formula; symmetry; functional; result
AgAuTe; Cmcm; DFT (PBEsol); unit-cell volume (12 atoms) 294.6 Å³
MgZnSn₂Te₄; Fmm2; PET-OMAD-S (machine-learned potential); "unit cell volume 1184 Å³; number of formula units Z 4"
BeHg₂Se₂Te; Imm2; PET-OMat-S (machine-learned potential); volume of the conventional unit cell (Z = 2) 330.1 Å³
K₂CuF₅; Pnma; r2SCAN meta-GGA; "unit-cell volume 457.0 Å³; number of atoms in the cell 32; volume per atom 14.28 Å³"
LiFe₃C; Pm3̄m; SevenNet-0 (machine-learned potential); "volume of the unit cell (5 atoms) 54.67 Å³; volume per atom 10.93 Å³"
BaInAu₂Zn₂; C2/m; MACE-MPA-0 (machine-learned potential); "cell volume 283.3 Å³; number of atoms in the cell 12"
Lu2NiZn; Amm2; SevenNet-l3i5 (machine-learned potential); unit cell volume (8 atoms) 165.2 Å³
GaSi2HS; P3m1; DFT-LDA; unit cell volume (Z = 1) 92.74 Å³